Crystal & Space group & Theory & Remark & Result \\
\hline
trigonal Mo$_2$Zn & P$\bar{3}$m1 & DFT-r2SCAN & - & closest Mo–Mo contact distance 2.66 Å; closest Zn–Zn contact distance 2.66 Å \\
monoclinic Br$_6$Cs$_5$Tl & C2/m & r2SCAN shifted to the HSE06 gap with spin–orbit coupling & - & refractive index in the long-wavelength limit 1.71; optical permittivity ε$_{opt}$ 2.92; refractive index at 589 nm 1.75; Δn (long-wavelength limit) 0.001; optical anisotropy Δn (589 nm) 0.002; Abbe number V$_d$ 26 \\
Fm$\bar{3}$m Cu(100)/P$\bar{4}$m2 AlGaAs$_2$(001) [zincblende (100)] interface & - & r2SCAN+rVV10 & this method failed a lab check: work of separation & interface separation energy 1.68 J/m² \\
scheelite O$_4$TmV & - & DFT-r2SCAN & - & 5d orbital population per Tm atom (occupied states) 1.1; barycentre of the filled part of the Tm 5d band referenced to the valence band edge E$_v$ -3.16 eV; 3d orbital population per V atom (occupied states) 2.9; barycentre of the filled part of the V 3d band referenced to the valence band edge E$_v$ -3.40 eV; 2p orbital population per O atom (occupied states) 4.8; barycentre of the filled part of the O 2p band referenced to the valence band edge E$_v$ -2.33 eV \\